First-principles data

Formula, Symmetry, System, Method, Remark, Result
monoclinic KNiAl2(PO4)3·2H2O, C2/c, -, r2SCAN+U, -, average phonon frequency of the K atoms 84 cm-1; average phonon frequency of the Ni atoms 212 cm-1; average phonon frequency of the Al atoms 452 cm-1; average phonon frequency of the H atoms 1705 cm-1; average phonon frequency of the P atoms 657 cm-1; average phonon frequency of the O atoms 519 cm-1
hexagonal RhPdSn intermetallic, P6_3/mmc, -, DFT (r2SCAN), -, 11 component of the elastic stiffness tensor in Voigt notation 258 GPa; 12 component of the elastic stiffness tensor in Voigt notation 199 GPa; 13 component of the elastic stiffness tensor in Voigt notation 102 GPa; 33 component of the elastic stiffness tensor in Voigt notation 270 GPa; 44 component of the elastic stiffness tensor in Voigt notation 19.6 GPa
SnGe3, Imm2, "(010) surface, 20.5 Å film, hydrogen-capped", DFT-PBEsol, -, work function φ 4.33 eV
alpha-Mo3Bi2O12, -, "bismuth-site lead (Pb_{Bi}), Wyck. 4e, frac. coords [0.09, 0.13, 0.42]", r2SCAN with HSE06 band edges, further charges may be stable, "PL FWHM (300 K, electron capture, initial charge 0) 0.50 eV"
orthorhombic Co3Pt intermetallic, Cmmm, -, DFT (r2SCAN), -, total magnetic moment per atom 1.55 Bohr magnetons per atom
monoclinic NiMn2PdPt2Ru2, C2/m, cell parameters taken from Fe2Pt2PdMn2Ni, DFT-PBEsol, -, total magnetic moment per atom 0.67 Bohr magnetons per atom
AgAsF6, R-3, -, DFT (r2SCAN), -, average volume per atom 14.0 A^3/atom
monoclinic iron cobalt phosphide FeCoP4, P2/m, -, DFT (r2SCAN), -, per-atom electron population of the occupied Fe(3d) states 7.0; mean energy of the filled iron 3d states measured from the Fermi level -2.26 eV; per-atom electron population of the occupied Co(3d) states 7.9; mean energy of the filled cobalt 3d states measured from the Fermi level -2.82 eV; per-atom electron population of the occupied P(3p) states 3.4; mean energy of the filled phosphorus 3p states measured from the Fermi level -4.53 eV
EuMg2Sb2, P-3m1, -, r2SCAN+rVV10, -, shear modulus 30.8 GPa; Young's modulus 74.9 GPa; Poisson's ratio 0.21; D_calc 5.07 g/cm3; inverse volume compressibility 43.5 GPa; A^U 0.25
orthorhombic barium scandium silver selenide BaScAgSe3, Cmcm, -, hybrid DFT (HSE06), -, formation energy from the elements -1.63 eV per atom
orthorhombic CaAu intermetallic, Cmcm, (010)-oriented surface, r2SCAN+rVV10, -, work function φ 2.76 eV
orthorhombic Zr2Cu3Ga4 intermetallic, Cmce, -, DFT (r2SCAN), -, volume-specific absorption cross-section σ_abs/V of a small sphere in H₂O (400–700 nm) 15 μm²/μm³; volume-specific absorption cross-section σ_abs/V of a small sphere in H₂O (700–1350 nm) 5.3 μm²/μm³
amorphous Si31.6Zr3.9O51.6N12.9, -, -, r2SCAN+rVV10, a learned potential made the glass, material density 2.80 g/cm3
Tb₃CuSiSe₇, P6₃, "Cu antisite on the Tb site, in the growth environment that most promotes this defect", r2SCAN with HSE06 band edges, -, formation energy in the -1 charge state with the Fermi level at the valence band maximum 2.12 eV; formation energy in the -2 charge state with the Fermi level at the valence band maximum 3.16 eV
trigonal LiBF4, P3_121, electron carriers, r2SCAN + spin-orbit coupling, -, peak τ-scaled power factor σS²/τ at 300 K 3.5 ×10¹⁰ W/(m K² s); peak τ-scaled power factor σS²/τ at 600 K 10 ×10¹⁰ W/(m K² s); peak τ-scaled power factor σS²/τ at 900 K 18 ×10¹⁰ W/(m K² s)
triclinic MgAg6Ga intermetallic, P-1, -, DFT (r2SCAN), -, D(EF) 0.33 per eV per atom